At the r²SCAN level, Y2Mo3O12 in Pba2, no. 32 shows an occupation n_4d per Y atom of 1.1, a VBM-referenced center of mass of the occupied Y 4d partial DOS of -2.78 eV, an occupation n_4d per Mo atom of 3.4, a VBM-referenced center of mass of the occupied Mo 4d partial DOS of -3.60 eV, an occupation n_2p per O atom of 4.8 and a VBM-referenced center of mass of the occupied O 2p partial DOS of -1.90 eV. At the r2SCAN+rVV10 level, C16H10F6N2O2Pd in P-1, no. 2 shows an occupation n_2p per C atom of 2.5, a VBM-referenced center of mass of the occupied C 2p partial DOS of -5.91 eV, an occupation n_2p per O atom of 4.6, a VBM-referenced center of mass of the occupied O 2p partial DOS of -4.91 eV, an occupation n_2p per F atom of 5.1 and a VBM-referenced center of mass of the occupied F 2p partial DOS of -6.88 eV. According to r²SCAN, YZrIn6 in P4/mmm, no. 123 has an occupation n_4d per Y atom of 2.4, a barycentre of the filled part of the Y 4d band referenced to the Fermi energy of -2.42 eV, an occupation n_4d per Zr atom of 3.2, a barycentre of the filled part of the Zr 4d band referenced to the Fermi energy of -2.14 eV, an occupation n_5s per In atom of 1.1 and a barycentre of the filled part of the In 5s band referenced to the Fermi energy of -5.80 eV. At the r²SCAN level, Pd14InSb in P4/mmm, no. 123 shows an occupation n_5s per Sb atom of 1.5, a barycentre of the filled part of the Sb 5s band referenced to the Fermi energy of -10.33 eV, an occupation n_5p per Sb atom of 3.0 and a barycentre of the filled part of the Sb 5p band referenced to the Fermi energy of -4.91 eV. According to r²SCAN, AgGa(SO4)2 in C2/m, no. 12 has an occupation n_4d per Ag atom of 10, a VBM-referenced center of mass of the occupied Ag 4d partial DOS of -0.78 eV, an occupation n_4s per Ga atom of 0.5, a VBM-referenced center of mass of the occupied Ga 4s partial DOS of -9.74 eV, an occupation n_4p per Ga atom of 0.9 and a VBM-referenced center of mass of the occupied Ga 4p partial DOS of -7.85 eV. According to r²SCAN, YMnGa in Pnma, no. 62 has an occupation n_4p per Ga atom of 2.9 and a barycentre of the filled part of the Ga 4p band referenced to the Fermi energy of -2.00 eV. At the r²SCAN level, Zr2Pt9Ga in P4/mmm, no. 123 shows an occupation n_4d per Zr atom of 2.9, a barycentre of the filled part of the Zr 4d band referenced to the Fermi energy of -3.87 eV, an occupation n_5d per Pt atom of 9.0, a barycentre of the filled part of the Pt 5d band referenced to the Fermi energy of -3.62 eV, an occupation n_4s per Ga atom of 1.3 and a barycentre of the filled part of the Ga 4s band referenced to the Fermi energy of -6.95 eV. At the r²SCAN level, La3CoIn in P63/mmc, no. 194 shows an occupation n_5d per La atom of 2.3, a barycentre of the filled part of the La 5d band referenced to the Fermi energy of -1.72 eV, an occupation n_4f per La atom of 0.2, a barycentre of the filled part of the La 4f band referenced to the Fermi energy of -1.37 eV, an occupation n_3d per Co atom of 7.9 and a barycentre of the filled part of the Co 3d band referenced to the Fermi energy of -1.96 eV. According to r2SCAN+rVV10, C3H4N4Na2O7 in C2/c, no. 15 has an occupation n_1s per H atom of 0.4 and a VBM-referenced center of mass of the occupied H 1s partial DOS of -7.15 eV. According to r2SCAN+rVV10, CuInZrTe2Se in Cmcm has an occupation n_3d per Cu atom of 9.7, a barycentre of the filled part of the Cu 3d band referenced to the Fermi energy of -2.92 eV, an occupation n_5s per In atom of 1.8, a barycentre of the filled part of the In 5s band referenced to the Fermi energy of -3.87 eV, an occupation n_5p per In atom of 1.1 and an occupation n_4d per Zr atom of 2.9. According to r²SCAN, LaIrSn3 in Pmn21 has an occupation n_5s per Sn atom of 1.4, a barycentre of the filled part of the Sn 5s band referenced to the Fermi energy of -7.30 eV, an occupation n_5p per Sn atom of 2.5 and a barycentre of the filled part of the Sn 5p band referenced to the Fermi energy of -2.68 eV. At the r²SCAN level, Ca8P5Se in I-4, no. 82 shows an occupation n_3p per P atom of 4.9, a barycentre of the filled part of the P 3p band referenced to the Fermi energy of -1.08 eV, an occupation n_4p per Se atom of 5.4 and a barycentre of the filled part of the Se 4p band referenced to the Fermi energy of -2.73 eV. At the r²SCAN level, HfTiAuIn in P4mm, no. 99 shows an occupation n_5s per In atom of 1.1, a barycentre of the filled part of the In 5s band referenced to the Fermi energy of -6.30 eV, an occupation n_5p per In atom of 2.4 and a barycentre of the filled part of the In 5p band referenced to the Fermi energy of -3.16 eV. At the r2SCAN+rVV10 level, Ba4Pt2Bi5 in P2/m shows an occupation n_5p per Ba atom of 6.0, a barycentre of the filled part of the Ba 5p band referenced to the Fermi energy of -13.74 eV, an occupation n_5d per Pt atom of 9.3, a barycentre of the filled part of the Pt 5d band referenced to the Fermi energy of -2.75 eV, an occupation n_6s per Bi atom of 1.8 and a barycentre of the filled part of the Bi 6s band referenced to the Fermi energy of -10.65 eV. At the r²SCAN level, Sc6Ge2PTe3 in C2/m, no. 12 shows an occupation n_3d per Sc atom of 1.8, a barycentre of the filled part of the Sc 3d band referenced to the Fermi energy of -2.61 eV, an occupation n_4s per Ge atom of 1.5, a barycentre of the filled part of the Ge 4s band referenced to the Fermi energy of -8.55 eV, an occupation n_4p per Ge atom of 3.5 and a barycentre of the filled part of the Ge 4p band referenced to the Fermi energy of -2.05 eV. According to r2SCAN+rVV10, Y6ZnSb2 in P-62m has an occupation n_4d per Y atom of 2.2, a barycentre of the filled part of the Y 4d band referenced to the Fermi energy of -1.73 eV, an occupation n_3d per Zn atom of 9.9, a barycentre of the filled part of the Zn 3d band referenced to the Fermi energy of -7.03 eV, an occupation n_5s per Sb atom of 1.5 and a barycentre of the filled part of the Sb 5s band referenced to the Fermi energy of -9.98 eV.